Calculated properties

| compound | symmetry | method | remark | result |
|---|---|---|---|---|
| ScSeCl | Pmmn | GGA-PBE | - | total magnetic moment 0.00 μB/formula unit |
| LaRh2SbAs | P4/nmm | r²SCAN | - | total spin moment 0.00 μB/formula unit |
| monoclinic V4Mn2Ba3O14F2 | C2/m | r2SCAN+U | - | total magnetic moment 0.00 μB/formula unit |
| Ag5S3 | P21 | r2SCAN+rVV10 | - | total magnetic moment 0.00 μB/formula unit |
| monoclinic IrTiHf2O8 | C2/m | GGA-PBEsol | another spin order may be lower | net magnetic moment 0.95 μB/formula unit |
| orthorhombic FeBaSi | Cmcm | r2SCAN+rVV10 | - | total spin moment per formula unit 0.00 μB |
| HfSn7O8(SO4)8 | P-1 | r2SCANh | - | total magnetic moment per formula unit 0.00 μB |
| SrCoOSe | P63mc | r²SCAN | - | magnetic moment 0.00 μB/formula unit |
| monoclinic PuPaLi2Se4 | P2/m | r²SCAN | - | net moment 7.00 μB per formula unit |
| rhombohedral Al16ScSb15O48 | R3 | optB86b-vdW | - | net moment per formula unit 0.00 μB |
| ScNbFeRu | P4mm | r²SCAN | - | net moment per formula unit 0.00 μB |
| orthorhombic ErPbTlO3 | Pnma | GGA-PBEsol | 4f moments left out | net magnetic moment 0.00 μB/formula unit |